Computed values

Q: What does r2SCAN give for Ta3NbV4O20 (space group No. 6)?
A: The electron effective mass at 2° from the normal to the bc plane is 0.65 m₀, the electron m* at 2° relative to the c axis is 0.74 m₀ and the electron mass parallel to the b-axis is 1.1 m₀.

Task: estimate the HSE06 result for LaCuZnGe2 (space group I-4m2).
Answer: electronic DOS in a window of about ±0.2 eV centered on the Fermi energy 0.282 states/eV per atom